Formula; Space group; Case; Functional; Result; experimental value
BaSr3O8; Fmmm; -1% uniaxial strain along [001]; G0W0+BSE; "EB of the lowest-lying direct exciton 1.917 eV; refractive index n at 589 nm with electron-hole interaction 1.720"; -
SrSbAsO₆; P312, no. 149; -; HSE06+BSE; "EB of the lowest-lying direct exciton 0.767 eV; lowest bright exciton energy 4.455 eV; reflectance (589 nm) 10.31 %; 589 nm refractive index 1.946"; -
CdAlF₅; Immm, no. 71; -; HSE06+BSE; "EB of the lowest-lying direct exciton 1.836 eV; lowest bright exciton energy 5.739 eV; energy at which optical absorption first reaches 10 per micrometre 5.601 eV; reflectance (589 nm) 3.443 %; 589 nm refractive index 1.456"; -
LiNbO3-type MgTiO₃; R3c, no. 161; -; HSE06+BSE; "EB of the lowest-lying direct exciton 0.920 eV; lowest bright exciton energy 4.532 eV; refractive index n at 589 nm with electron-hole interaction 2.289"; MgTiO3 (geikielite (hexagonal), R-3): refractive index = 2.19 (mean index)
Na₃LiO₄; Amm2, no. 38; -; HSE06+BSE; "EB of the lowest-lying direct exciton 3.635 eV; lowest bright exciton energy 3.076 eV"; -
C₂H₇NS; Cc, no. 9; P = 3 GPa; HSE06+BSE; "EB of the lowest-lying direct exciton 0.985 eV; lowest bright exciton energy 4.463 eV; refractive index n at 589 nm with electron-hole interaction 1.918"; -
bcc TeF₆; Im3̄m, no. 229; -; HSE06+BSE; "EB of the lowest-lying direct exciton 4.496 eV; lowest bright exciton energy 4.212 eV; refractive index n at 589 nm with electron-hole interaction 1.423"; -
CaZrP₂O₈; C2/m, no. 12; -; HSE06+BSE; "EB of the lowest-lying direct exciton 1.055 eV; lowest bright exciton energy 4.772 eV; refractive index n at 589 nm with electron-hole interaction 1.798"; -